Calculated properties

| compound | space group | system | functional | remark | result |
|---|---|---|---|---|---|
| Fm-3m Pt(100) on P4/nmm BiOF(001) | - | - | r²SCAN+rVV10 | this method failed a lab check: work of separation | work of separation 0.806 J/m² |
| (0 1 0)-oriented Zr₅Ga surface | Cmmm | terminated by 2 Zr over ZrGa | r2SCAN meta-GGA | - | surface energy 1.7 J/m² |
| Tl2OsCl6 | I4/mmm | 189Os Mössbauer spectrum | r²SCAN+rVV10 | - | isomer shift against a source of ¹⁸⁹Ir (Os) 0.93 mm/s |
| Zn₁₁InGa | C2/m | - | r2SCAN meta-GGA | - | absorption of a small sphere in water (400 to 700 nm) 4.6 μm²/μm³; absorption of a small sphere in water (700 to 1350 nm) 1.3 μm²/μm³ |